compound	symmetry	theory	result
double perovskite Sr$_{2}$AlNbO$_{6}$	-	GGA-PBEsol	cell volume V 468.2 Å³; number of formula units Z 4
Cu$_{2}$ScO$_{4}$	C2/c	r2SCAN+U	conventional cell volume (28 atoms) 276.9 Å³; volume per atom 9.890 Å³
HfZrTi2Ge8	Pmm2	PET-OMat-S (machine-learned potential)	conventional cell volume (12 atoms) 208.6 Å³
SnHfGe$_{2}$	R3m	GGA-PBE	volume of the unit cell (hexagonal axes, 12 atoms) 354.0 Å³
Heusler TiCo2Sn	Fm-3m	r²SCAN	volume of the conventional unit cell 222.6 Å³; number of atoms in the cell 16
Pd$_{6}$AgAu$_{3}$Sn$_{2}$	Cm	r²SCAN	cell volume 397.9 Å³; number of atoms in the cell 24
ZnTi$_{4}$In$_{5}$	P4/mmm	HSE	cell volume V (10 atoms) 191.6 Å³
AgCuZnSiSe4	I-4	r²SCAN	conventional cell volume (16 atoms) 361.6 Å³; volume per atom 22.60 Å³
BaSr$_{4}$In$_{5}$	P4/mmm	r²SCAN	cell volume V (10 atoms) 347.7 Å³
Mn$_{7}$S$_{2}$Cl$_{10}$	P2/m	r2SCAN+U+rVV10	unit cell volume (19 atoms) 414.6 Å³
LiHfPdAl	F-43m	GGA-PBEsol	cell volume V (Z = 4) 246.7 Å³
LiLaIrO5	P-1	r²SCAN	unit cell volume (16 atoms) 185.6 Å³
NaTaCl$_{6}$	P4$_{2}$/m	r2SCAN+rVV10	conventional cell volume 412.2 Å³; number of formula units Z 2
VPdAs	P-62m	r²SCAN	unit cell volume (9 atoms) 140.1 Å³
Cs2LiLuI6	I4/mmm	HSE	volume of the conventional unit cell (Z = 2) 856.9 Å³
cubic PbTiO3	Pm-3m	r²SCAN	cell volume V 61.15 Å³; number of atoms in the cell 5; volume per atom 12.23 Å³